Simulation summary

[DFT-PBEsol] Sn2Si3 (space group Cm, monoclinic), (001) in-plane biaxial strain of +1%: maximum first-shell bond length around tin = 2.821 Å, lattice strain perpendicular to the (001) planes = -0.800 %